Computed values

Calculations on zincblende MgTe with GGA-PBEsol yield an average electron effective mass of 0.17 mₑ.
Calculations on wurtzite ZnO [P63mc] (+1.2% biaxial strain in the (0001) plane) with PBE+D3(BJ) yield an average electron effective mass of 0.16 mₑ. When unstrained ZnO (wurtzite, P63mc) is measured, the electron mass is 0.27 m_e.
With GGA-PBEsol, we obtain for Cs₄ClF₃ [#221] an average electron effective mass of 0.42 mₑ.
Calculations on cristobalite-type BPO₄ (under biaxial strain of +0.5% in the (001) plane) with r²SCAN yield an average electron effective mass of 0.56 mₑ.
Calculations on 3R-CuInO₂ with TPSS yield an average electron effective mass of 0.49 mₑ.
With GLLB-SC, we obtain for wurtzite MgSe an average electron effective mass of 0.24 mₑ.
Calculations on GaAl₃As₄ [#156] with GGA-PBEsol yield an average electron effective mass of 0.10 mₑ.
Calculations on Cs₂TeSe₂ [#36] with LDA yield an average electron effective mass of 0.54 mₑ.
With GGA-PBEsol, we obtain for Zn₄Te₃Se [#215] an average electron effective mass of 0.09 mₑ.
Calculations on LaBiAl₂O₆ [#132] with GGA-PBEsol yield an average electron effective mass of 0.45 mₑ.
Calculations on Pb2GaNbO6 [Cmc21] with r²SCAN yield an average electron effective mass of 1.89 mₑ.
Calculations on SiC [#156] with GGA-PBE yield an average electron effective mass of 0.35 mₑ. Experimentally, SiC (phase not stated) has an electron mass of 0.6 m_e.